Boltzmann equation in the hybrid HSE06 predicts that zircon-type lutetium vanadate [I4_1/amd] has a share of the lattice thermal conductivity that is tunnelling between modes at 300 K by the Boltzmann equation in HSE06 of 4.81 %, a ratio of the best direction's lattice thermal conductivity to the worst's at 300 K by the Boltzmann equation in HSE06 of 1.24, a lattice thermal conductivity in its worst direction at 300 K by the Boltzmann equation in HSE06 of 5.96 W/(m K), a mean width of the phonons, as a share of their frequency, at 300 K by the Boltzmann equation in HSE06 of 2.28 %, a mean lattice thermal conductivity at 300 K by the Boltzmann equation in HSE06 of 6.44 W/(m K) and a mean lattice thermal conductivity in HSE06 at 300 K in grains of 20 nm of 3.13 W/(m K). Experiment gives LuVO4 (I41/amd) a thermal conductivity of 7.5 W/(m K) (single crystal, along a, undoped, approximate literature average).